r²SCAN+rVV10 run on ordered Ni₂Sn₀.₅Si₀.₅O₄ [#216], P = 2 GPa finished: largest spin moment on one atom = 1.666 μB
AM05+U run on LaBiFe₂O₆ [#155] finished: largest spin moment on one atom = 4.414 μB
WC run on Ti₅Co₄Al [#123] finished: largest spin moment on one atom = 0.560 μB
PBEsol+SOC run on SbNi2GaO6 [R3] finished: largest spin moment on one atom = 1.434 μB, largest orbital moment on one atom, in size = 0.132 μB
r²SCAN run on ordered FrMnBr₀.₅Cl₂.₅ [#38], uniaxial ε_[100] = +2.4%, ε⊥ = 0 (remark: not the ground state) finished: largest spin moment on one atom = 4.569 μB, energy relative to the unstrained cell = 2.582 meV/atom, uniaxial stress, positive in tension = 1.100 GPa
HSE12s run on CsNaMoCl₆ [#149] finished: largest spin moment on one atom = 1.743 μB
HSE06 run on AgFeSnSe4 [Imma], +1% biaxial strain in the (001) plane finished: largest spin moment on one atom = 1.376 μB
vdW-DF-cx run on BaY₃Ru, (001) thin film, thickness t ≈ 13 Å (ordered-cell indices), La substitution at the outermost Ba sites (remark: doubtful: the run may have ended in a false, metastable or unconverged electronic or spin state) finished: largest spin moment on one atom = 0.003 μB
GGA-PBEsol run on Na₂AuCoO₄ [#6], (100) in-plane biaxial strain of +2%, no out-of-plane cell relaxation finished: largest spin moment on one atom = 1.499 μB, energy relative to the unstrained cell = 2.821 meV/atom, mean in-plane stress, positive in tension = 1.833 GPa
HSE06 run on MgCo₃V₄O₁₂ [#204] (remark: doubtful: the run may have ended in a false, metastable or unconverged electronic or spin state) finished: largest spin moment on one atom = 1.088 μB
HSE06+D3(BJ) run on VCdBr4 [C2/m], spins 120° spiral finished: largest spin moment on one atom = 2.672 μB, energy relative to the parallel start = 0.904 meV per V atom
r²SCAN run on MnFe₂F₈ [#121] (remark: not the ground state) finished: largest spin moment on one atom = 4.440 μB
GGA-PBEsol run on NiGaF₆ [#148], alternating spin-up and spin-down (10-10) planes finished: largest spin moment on one atom = 0.812 μB, energy relative to the ferromagnetic start = -31.37 meV per Ni atom
HSE06 run on V₃GaO₈ [#8], in the ferromagnetic phase finished: largest spin moment on one atom = 1.002 μB
GGA-PBEsol run on TiPtCoAl [#216] (remark: not the ground state) finished: largest spin moment on one atom = 1.276 μB
HSE06 run on MnNiF6 [R-3] finished: largest spin moment on one atom = 2.701 μB